Calculated properties

Q: What does GGA-PBE give for FeCrVO7 (space group #6)?
A: The density is 1.53 g/cm³, the energy above competing phases is 28 meV/atom and the cohesive energy is 5.42 eV/atom.

Task: estimate the GGA-PBE result for ZrAl (space group #123).
Answer: density 5.08 g/cm³, energy above competing phases 46 meV/atom, cohesive energy 5.26 eV/atom and states at Fermi level 0.77 per eV per atom
When ZrAl (Cmcm) is measured, the density is 5.022 g/cm³ (X-ray density).

Task: estimate the r²SCAN result for EuIr3P (space group #129).
Answer: density 14.89 g/cm³, cohesive energy 6.08 eV/atom and states at Fermi level 0.799 per eV per atom

Q: What does r²SCAN give for LiNbMoO6 (space group #146)?
A: The density is 4.62 g/cm³, the energy above competing phases is 32 meV/atom and the cohesive energy is 5.87 eV/atom.

Task: estimate the r²SCAN result for Li5NdCu2 (space group #63).
Answer: density 3.27 g/cm³, energy above competing phases 30 meV/atom and states at Fermi level 0.52 per eV per atom

Q: What does r²SCAN give for lithium metaphosphate (space group #15)?
A: The density is 2.75 g/cm³, the energy above competing phases is -64 meV/atom and the cohesive energy is 5.15 eV/atom.
In experiments on LiPO3 (phase not stated), the density is 2.461 g/cm³.

Task: estimate the r²SCAN result for CuMg4Ni2O8 (space group #2).
Answer: density 4.66 g/cm³ and cohesive energy 4.88 eV/atom

Task: estimate the GGA-PBE result for Cr3Co3GeAs2 (space group #189).
Answer: density 7.88 g/cm³, energy above competing phases 14 meV/atom and cohesive energy 4.28 eV/atom